Computed values

We ran r2SCAN on V$_{2}$PdPt (Cmmm) and found that its computed band-gap energy is 0.0 eV. When ZrPdSi (P$\bar{6}$m2) is calculated with vdW-DF3-opt1, the computed band-gap energy is 0.0 eV. When LiCuGa2Te4 (I-4) is calculated with HSE06, the computed band-gap energy is 1.8 eV. When HfOBr2 (R3m) (at 0.5 GPa) is calculated with HSE06+D3, the computed band-gap energy is 3.5 eV. We ran HSE06 on ErCo(CN)$_{6}$·4H$_{2}$O (Cmcm) (remark: 4f levels left out) and found that its computed band-gap energy is 6.8 eV. We ran HSE06 on MgGa$_{2}$SiN$_{4}$ (I$\bar{4}$2m) and found that its computed band-gap energy is 4.2 eV. We ran r2SCAN+rVV10 on VOF3 (Pna21) and found that its computed band-gap energy is 3.6 eV. When NbAu (P4/mmm) (+2% biaxial strain in (001), no Poisson relaxation) is calculated with HSE06, the computed band-gap energy is 0.0 eV. When Sc$_{2}$ZrRh$_{5}$B$_{2}$ (P4/mbm) is calculated with r2SCAN, the computed band-gap energy is 0.0 eV. When GaCrTiO6 (P42nm) is calculated with r2SCAN+U, the computed band-gap energy is 0.1 eV. When Mg$_{2}$InSbTe$_{2}$ (P3m1) is calculated with G0W0 with spin-orbit coupling, the computed band-gap energy is 1.4 eV. When Pm$_{2}$MgTiO$_{6}$ (P2$_{1}$/c) is calculated with HSE06 (remark: 4f levels left out), the computed band-gap energy is 5.0 eV. When CePtSi (I4$_{1}$md) is calculated with HSE06, the computed band-gap energy is 0.0 eV. Measurements on it find a band gap of 0 eV (a metal, no gap). When Pt5InGe (P4/mmm) (+0.75% biaxial strain in the (001) plane) is calculated with r2SCAN, the computed band-gap energy is 0.0 eV. When a (110)-oriented film of TiRuRhZn (film thickness ~9 Å) is calculated with HISS+SOC, the computed band-gap energy is 0.0 eV. When CdZnP4 (P41) is calculated with HSEsol, the computed band-gap energy is 2.1 eV.